DFT results

1. CeCo2CmO6 (#4): r2SCAN+U nearest-neighbour Co–O distance 1.89 Å, nearest-neighbour Ce–O distance 2.25 Å, Cm–O nearest-neighbor distance 2.31 Å
2. AgAs (P212121): r2SCAN meta-GGA shortest As–As distance 2.48 Å, nearest-neighbour Ag–As distance 2.62 Å
3. Cr5MnCo6 (#65): r2SCAN meta-GGA nearest-neighbour Cr–Co distance 2.44 Å, nearest-neighbour Mn–Co distance 2.46 Å
4. MgPd8In2 (C2/m): r2SCAN meta-GGA nearest-neighbour Pd–In distance 2.68 Å, nearest-neighbour Mg–Pd distance 2.69 Å, shortest Pd–Pd distance 2.74 Å
5. SrPb2US6 (R3): r2SCAN+rVV10 nearest-neighbour U–S distance 2.55 Å, nearest-neighbour Pb–S distance 2.87 Å, nearest-neighbour Sr–S distance 2.90 Å
6. Sr4Rh2ZrO9 (#150): r2SCAN meta-GGA nearest-neighbour Rh–O distance 2.03 Å, nearest-neighbour Zr–O distance 2.10 Å, nearest-neighbour Sr–O distance 2.41 Å
7. Rh4Ir5Pt (#12): r2SCAN meta-GGA nearest-neighbour Rh–Ir distance 2.67 Å, shortest Pt–Pt distance 2.71 Å
8. RbTlNpTe3 (#11): r2SCAN+rVV10 nearest-neighbour Tl–Te distance 3.06 Å, nearest-neighbour Np–Te distance 3.08 Å, nearest-neighbour Rb–Te distance 3.60 Å
9. Y5Cu2Al (#140): r2SCAN meta-GGA shortest Cu–Cu distance 2.74 Å, nearest-neighbour Y–Cu distance 2.92 Å, nearest-neighbour Y–Al distance 3.25 Å
10. LiBa4Pu3O12 (#12): r2SCAN+U nearest-neighbour Pu–O distance 2.01 Å, nearest-neighbour Li–O distance 2.35 Å, nearest-neighbour Ba–O distance 2.69 Å
11. Cs2LaPuSe4 (#10): r2SCAN+rVV10 nearest-neighbour Pu–Se distance 2.96 Å, nearest-neighbour La–Se distance 3.02 Å, nearest-neighbour Cs–Se distance 3.58 Å
12. SrRhCu2 (#160): r2SCAN meta-GGA nearest-neighbour Rh–Cu distance 2.47 Å, shortest Cu–Cu distance 2.49 Å, nearest-neighbour Sr–Cu distance 2.88 Å